First-principles data

With Stillinger-Weber (force field), we obtain for Zn<sub>3</sub>Se<sub>2</sub>Te (No. 156) a volume of the unit cell (Z = 1) of 148.5 Å³ and a volume per atom of 24.74 Å³.